First-principles data

[r²SCAN] cubic strontium boride (Pm-3m), (1 1 0)-oriented surface, 8.9 Å thick: mean nearest-neighbour distance = 1.871 Å, film thickness (nucleus to nucleus) = 7.608 Å, min. internuclear distance = 1.622 Å
[r²SCAN] tetragonal Y2Sr2O5 (P4/mmm), keeping the Sr2Sc2O5 lattice: mean nearest-neighbour distance = 2.209 Å, average of the 5 shortest interatomic distances from the Y site = 2.074 Å
[HSE06] AgLi2PS4 (I-42m), +4.5% shear strain between [100] and [001]: mean nearest-neighbour distance = 2.205 Å, minimum distance from Ag to its nearest neighbors = 2.607 Å, distance from Ag to its farthest first-shell neighbor = 2.625 Å
[r²SCAN] Rb2Na2HfTe4 (C222), on the lattice of Cs2Na2HfTe4: mean nearest-neighbour distance = 3.067 Å, average of the 14 shortest interatomic distances from the Rb site = 4.379 Å
[r²SCAN] hexagonal Fe3V2Si (P63/mmc), (10-10)-oriented surface, 12.0 Å thick (remark: doubtful): mean nearest-neighbour distance = 2.415 Å, film thickness (nucleus to nucleus) = 11.13 Å, min. internuclear distance = 2.237 Å
[r²SCAN] Mg2Rh6C (Fm-3m), (111) surface, 9.0 Å film: mean nearest-neighbour distance = 2.170 Å, film thickness (nucleus to nucleus) = 6.930 Å, min. internuclear distance = 1.984 Å
[r²SCAN] L12 InAg3, (3 1 1)-oriented surface, 3.7 Å thick: mean nearest-neighbour distance = 2.830 Å, film thickness (nucleus to nucleus) = 2.858 Å, min. internuclear distance = 2.815 Å
[r2SCAN+rVV10] Pb2CdO2Cl2 (C2/m), sheet, 2 layers: mean nearest-neighbour distance = 2.362 Å, z_max − z_min of the atomic positions = 10.21 Å, average spacing between neighboring layers = 6.439 Å
[GGA-PBEsol] orthorhombic In2Pu (Cmmm), +2.25% biaxial strain parallel to (100), zero out-of-plane strain (remark: not the ground state): mean nearest-neighbour distance = 3.036 Å, minimum distance from Pu to its nearest neighbors = 3.222 Å, distance from Pu to its farthest first-shell neighbor = 3.406 Å
[r2SCAN+D3(BJ)] monoclinic WTa2S5Se (Cm), nanosheet, 1 ML: mean nearest-neighbour distance = 2.440 Å, z_max − z_min of the atomic positions = 3.263 Å, lattice parameter along the a axis = 5.728 Å, lattice parameter b = 9.895 Å
[GGA-PBEsol] hexagonal neptunium(III) chloride (P63/m), (0001)-oriented surface, 6.3 Å thick: mean nearest-neighbour distance = 2.716 Å, film thickness (nucleus to nucleus) = 4.485 Å, min. internuclear distance = 2.674 Å
[GGA-PBEsol] PdTe, (11-20) film, about 10 Å thick, with Pt for the outermost Pd: mean nearest-neighbour distance = 2.685 Å, z_max − z_min of the atomic positions = 8.406 Å, minimum distance d_min from a substitution site to any atom in the rest of the slab = 2.643 Å
[r²SCAN] tetragonal AlHf4P (P4/mcc), (1 0 1)-oriented surface, 6.1 Å thick: mean nearest-neighbour distance = 2.656 Å, film thickness (nucleus to nucleus) = 4.634 Å, min. internuclear distance = 2.565 Å
[r²SCAN] orthorhombic Al2InNP2 (Imm2), +3% biaxial strain parallel to (001), zero out-of-plane strain: mean nearest-neighbour distance = 2.135 Å, minimum distance from P to its nearest neighbors = 2.399 Å, distance from P to its farthest first-shell neighbor = 2.578 Å
[r²SCAN] rhombohedral GaAl4Zn3 (R-3m), sheared by +1.2% between the [1-100] and [11-20] axes: mean nearest-neighbour distance = 2.744 Å, minimum distance from Zn to its nearest neighbors = 2.744 Å, distance from Zn to its farthest first-shell neighbor = 2.874 Å
[r²SCAN] rhombohedral Zn5Pb2S5Se2 (R3m), keeping the Cd2Zn5S5Se2 lattice: mean nearest-neighbour distance = 2.359 Å, average of the 4 shortest interatomic distances from the Pb site = 2.737 Å